{"formula": "Cs3LuGe3O9", "sg": "Cmcm", "xc": "r²SCAN", "ε_inf": 2.94, "lowest zone-center optical phonon frequency [cm^-1]": 27, "maximum phonon frequency ω_max at Γ (with NAC) [cm^-1]": 901}
{"formula": "pyrargyrite (silver thioantimonite)", "xc": "r²SCAN", "ε_inf": 7.91, "lowest zone-center optical phonon frequency [cm^-1]": 15, "maximum phonon frequency ω_max at Γ (with NAC) [cm^-1]": 335}
{"formula": "SnICl", "sg": "P21/c", "xc": "r²SCAN", "ε_inf": 5.77}
{"formula": "defect chalcopyrite HgIn2Te4", "measured": "HgIn2Te4 (defect stannite, I-42m): electronic permittivity 8.57 (single crystal, in the basal plane, 300 K, infrared reflectivity)", "xc": "r²SCAN", "ε_inf": 9.71}
{"formula": "YCuAsI", "sg": "P-3m1", "xc": "r²SCAN", "ε_inf": 8.44, "lowest zone-center optical phonon frequency [cm^-1]": 3, "maximum phonon frequency ω_max at Γ (with NAC) [cm^-1]": 231, "average frequency ω_avg of the polar lattice vibrations [cm^-1]": 124}
{"formula": "LiMgH3", "sg": "R3c", "xc": "r²SCAN", "ε_inf": 3.61, "lowest zone-center optical phonon frequency [cm^-1]": 204, "maximum phonon frequency ω_max at Γ (with NAC) [cm^-1]": 1433, "average frequency ω_avg of the polar lattice vibrations [cm^-1]": 615}
{"formula": "lithium tetrafluoroaluminate", "sg": "Cmc21", "xc": "r²SCAN", "ε_inf": 1.87, "lowest zone-center optical phonon frequency [cm^-1]": -131, "maximum phonon frequency ω_max at Γ (with NAC) [cm^-1]": 821}
{"formula": "elpasolite Rb2NaYF6", "xc": "HSE", "ε_inf": 1.98, "lowest zone-center optical phonon frequency [cm^-1]": -49, "maximum phonon frequency ω_max at Γ (with NAC) [cm^-1]": 492}